First-principles data

Compound & Space group & Case & Method & Lattice thermal conductivity [W/(m K)] & Isotopically pure lattice thermal conductivity [W/(m K)] & Lattice thermal conductivity in 100 nm grains [W/(m K)] & Lattice thermal diffusivity [mm²/s] & Isochoric heat capacity [MJ/(m³ K)] & Heat capacity weighted anharmonic linewidth percent of frequency \\
\hline
Sr6SnO8 & No. 225 & absolute temperature 300 K & r²SCAN & 5.4 & 5.4 & 3.3 & 2.6 & 2.07 & 2.6 \\